* tetragonal CuSb2Y [P4/nmm, #129]: r2SCAN+rVV10 share of the equilibrium shape on {001} 7.7 %